Simulation summary

crystal  symmetry  method  result
Cr₅Li₃Te₈  P-3m1, no. 164  PBE  unit cell volume (16 atoms) 370.9 Å³; volume per atom 23.18 Å³
NiFeO₂  C2/m, no. 12  PBEsol  cell volume (Z = 2) 72.60 Å³
Al3N2P  P3m1  PET-OMat-S (machine-learned potential)  volume of the conventional unit cell 161.2 Å³; number of formula units Z 2
BiScTe3  R-3m  r2SCAN+rVV10  volume of the conventional unit cell (hexagonal axes, Z = 12) 1964 Å³; volume per atom 32.73 Å³
Mo₁₅S₁₉  P6₃/m, no. 176  r²SCAN  unit cell volume (Z = 2) 1416 Å³
Cu₂MgO₃  Cmc2₁, no. 36  MACE-MPA-0 (machine-learned potential)  cell volume (24 atoms) 285.7 Å³; volume per atom 11.90 Å³
CoNiS₄  C2/m, no. 12  r2SCAN+rVV10  cell volume V (12 atoms) 181.7 Å³
Al7P2As3Bi2  R3m  r²SCAN  unit cell volume (hexagonal axes, 42 atoms) 1028 Å³
IrO(OH)  R3m  r2SCAN+rVV10  cell volume V (hexagonal axes) 112.7 Å³; number of atoms in the cell 12
RbIn4I5  I4/m  r2SCAN+rVV10  unit cell volume 848.0 Å³; number of formula units Z 2
hexagonal perovskite Nb₄Ba₅O₁₅  -  SCAN  unit cell volume (24 atoms) 344.2 Å³
Ca₂Si  P-3m1, no. 164  HSE06+D3  volume of the unit cell (Z = 1) 81.18 Å³; volume per atom 27.06 Å³
MgGeO2  Cm  r2SCAN+rVV10  unit cell volume (Z = 4) 209.3 Å³
Cs₃SbS₄  R3c, no. 161  r²SCAN  unit cell volume (hexagonal axes, 48 atoms) 1801 Å³
AgPt3AlGa  Pmc21  r²SCAN  unit-cell volume 181.6 Å³; number of atoms in the cell 12
Au₂Hg₃Te₄  I-42m, no. 121  r2SCAN+rVV10  volume of the unit cell (18 atoms) 606.8 Å³
Ni₉Fe₂Si  P4/mmm, no. 123  r²SCAN  cell volume V 128.6 Å³; number of formula units Z 1
TiBe₂La₂O₇  P2₁, no. 4  r²SCAN  cell volume V 301.4 Å³; number of atoms in the cell 24
MoWO6  P4mm  PET-MAD-S 1.6 (machine-learned potential)  unit cell volume 112.5 Å³; number of atoms in the cell 8
MgZn2SeTe2  P3m1  PET-OMat-S+D3(BJ) (machine-learned potential)  conventional cell volume 166.2 Å³; number of atoms in the cell 6
RuCu₂O₄  P-1, no. 2  r²SCAN  unit cell volume (Z = 1) 78.12 Å³; volume per atom 11.16 Å³
Ga₂Sr₃O₆  I4/mmm, no. 139  TM  cell volume V (22 atoms) 302.1 Å³
B2 AgCd  -  PBEsol  conventional cell volume (2 atoms) 36.16 Å³
Th₄As₃PTe₄  I-42m, no. 121  r²SCAN  unit cell volume (24 atoms) 658.0 Å³; volume per atom 27.42 Å³